First-principles data

At the r²SCAN level, NaSbO2 [C2/c] shows a mass per unit volume of 4.75 g/cm3, an energy relative to the most stable decomposition products of 13 meV per atom and a cohesive energy (E_coh) of 3.94 eV atom⁻¹.
According to r²SCAN, LaSbOSe2 [P21/m] has a mass per unit volume of 5.77 g/cm3, an energy relative to the most stable decomposition products of -29 meV per atom and a cohesive energy (E_coh) of 4.74 eV atom⁻¹.
At the GGA-PBE level, Ba3SiO4Te [P1] shows a mass per unit volume of 4.67 g/cm3 and a cohesive energy (E_coh) of 5.41 eV atom⁻¹.
At the r2SCAN+U+rVV10 level, Mn2CaO4 [Cmcm] shows a mass per unit volume of 4.80 g/cm3 and an energy relative to the most stable decomposition products of 43 meV per atom. When Mn2CaO4 (marokite, Pbcm) is measured, the density is 4.63 g/cm³ (calculated from X-ray cell).
According to r²SCAN, Cd(HCO2)2 [Pnnm] has a mass per unit volume of 3.25 g/cm3, an energy relative to the most stable decomposition products of 183 meV per atom and a cohesive energy (E_coh) of 4.60 eV atom⁻¹.
According to GGA-PBEsol, ThCa2N4 [C2/m] has a mass per unit volume of 5.98 g/cm3 and a density of states at the Fermi level of 0.18 per eV per atom.
According to GGA-PBE, Ga2Co2ZrSc [Pmn21] has a mass per unit volume of 6.98 g/cm3, an energy relative to the most stable decomposition products of 11 meV per atom, a cohesive energy (E_coh) of 4.80 eV atom⁻¹ and a density of states at the Fermi level of 0.49 per eV per atom.
At the r²SCAN level, WVNaO6 [P-1] shows a mass per unit volume of 5.06 g/cm3, an energy relative to the most stable decomposition products of 12 meV per atom and a cohesive energy (E_coh) of 5.82 eV atom⁻¹.
According to r²SCAN, SrFe2P2 [I4/mmm] has a mass per unit volume of 4.90 g/cm3, an energy relative to the most stable decomposition products of -93 meV per atom, a cohesive energy (E_coh) of 4.37 eV atom⁻¹ and a density of states at the Fermi level of 0.14 per eV per atom.
According to r²SCAN, InCa5Si2 [I4/mcm] has a mass per unit volume of 2.66 g/cm3 and a cohesive energy (E_coh) of 3.32 eV atom⁻¹.
At the r²SCAN level, Hf3NiSi3 [C2/m] shows a mass per unit volume of 10.13 g/cm3, an energy relative to the most stable decomposition products of -3 meV per atom, a cohesive energy (E_coh) of 6.28 eV atom⁻¹ and a density of states at the Fermi level of 0.37 per eV per atom.
At the r²SCAN level, NaCuO2 [C2/m] shows a mass per unit volume of 4.32 g/cm3 and a cohesive energy (E_coh) of 3.82 eV atom⁻¹.
At the r²SCAN level, ScC2 [P6/mmm] shows a mass per unit volume of 4.570 g/cm3, an average distance from each atom to its closest neighbor of 1.890 Å, a lattice parameter a of 2.766 Å, a cell parameter along the c axis of 3.784 Å and an average C-site bond length (3 nearest neighbors) of 1.597 Å.
According to r2SCAN+rVV10, PtCa6I10 [P-1] has a mass per unit volume of 4.35 g/cm3, an energy relative to the most stable decomposition products of 109 meV per atom and a cohesive energy (E_coh) of 3.63 eV atom⁻¹.
According to r²SCAN, TiB2 [I41/amd] has a mass per unit volume of 4.55 g/cm3, an energy relative to the most stable decomposition products of 22 meV per atom, a cohesive energy (E_coh) of 6.78 eV atom⁻¹ and a density of states at the Fermi level of 0.05 per eV per atom. As measured, TiB2 (P6/mmm) has a density of 4.5 g/cm³ (whisker). As measured, TiB2 (hexagonal, P6/mmm) has a cohesive energy of 6.53 eV per atom (atomization energy from thermochemical data at 298 K).
According to vdW-DF3-opt2, coccinite (HgI2) has a mass per unit volume of 6.28 g/cm3 and an energy relative to the most stable decomposition products of -51 meV per atom. Experimentally, it has a density of 6270 kg/m³, or 6.27 g/cm³.
According to r²SCAN, BaZnPb [P63/mmc] has a mass per unit volume of 6.87 g/cm3, an energy relative to the most stable decomposition products of 19 meV per atom, a cohesive energy (E_coh) of 2.66 eV atom⁻¹ and a density of states at the Fermi level of 0.14 per eV per atom.
According to r2SCAN+U+rVV10, spinel Cr2CoO4 [Fd-3m] has a mass per unit volume of 5.22 g/cm3 and an energy relative to the most stable decomposition products of -72 meV per atom. Experimentally, Cr2CoO4 (Fd-3m) has a density of 5.14 g/cm³ (cubic).
According to r²SCAN, ordered Sr0.5Ca0.5TcO3 [Pmc21] has a mass per unit volume of 5.80 g/cm3, an energy relative to the most stable decomposition products of 12 meV per atom and a cohesive energy (E_coh) of 5.76 eV atom⁻¹.
According to GGA-PBE, K2Y2H7 [R-3m] has a mass per unit volume of 2.57 g/cm3, a cohesive energy (E_coh) of 2.77 eV atom⁻¹ and a density of states at the Fermi level of 0.16 per eV per atom.
According to r²SCAN, As2O5 [C2/c] has a mass per unit volume of 4.79 g/cm3, an energy relative to the most stable decomposition products of 80 meV per atom and a cohesive energy (E_coh) of 3.98 eV atom⁻¹. When As2O5 (P212121) is measured, the cohesive energy is 4.32 eV per atom. When As2O5 (amorphous) is measured, the density is 4.32 g/cm³ (298 K).
According to r²SCAN, BiTlP2S6 [P21] has a mass per unit volume of 4.44 g/cm3, an energy relative to the most stable decomposition products of -18 meV per atom and a cohesive energy (E_coh) of 3.32 eV atom⁻¹.
At the r²SCAN level, Be2MnB2 [I4/mmm] shows a mass per unit volume of 4.00 g/cm3, a cohesive energy (E_coh) of 4.80 eV atom⁻¹ and a density of states at the Fermi level of 0.139 per eV per atom.
At the r²SCAN level, B1 CaS shows a mass per unit volume of 2.59 g/cm3, an energy relative to the most stable decomposition products of -399 meV per atom and a cohesive energy (E_coh) of 4.98 eV atom⁻¹. Experiment gives it a density of 2.59 g/cm³ (oldhamite, calculated from X-ray cell) and a cohesive energy of 925 kJ/mol, or 4.79 eV per atom (heats of formation).